the RPA on the bulk modulus (on r2SCAN's orbitals) run on tetragonal AuTh4As3 (I4/mmm) finished: bulk modulus by the RPA = 110 GPa